Computed values

## monoclinic Sr₃Tm₂Si₅ in P2₁/m
r2SCAN results
volume of the conventional unit cell (Z = 2): 488.0 Å³

## monoclinic Ni₂AgCu₃ in Pm
PBEsol results
unit cell volume (Z = 1): 71.73 Å³

## trigonal TiSn₂S₃Se₃ in P3m1
PBE+D3(BJ) results
unit cell volume (Z = 1): 204.1 Å³

## monoclinic Sm₄Pd₄Si₃ in C2/c
r2SCAN results
unit cell volume (Z = 4): 882.6 Å³